Computed values

compound & symmetry & theory & bulk modulus [GPa] \\
\hline
Bi$_{2}$Cs$_{2}$InLi & Ibam & r2SCAN+rVV10 & 17 \\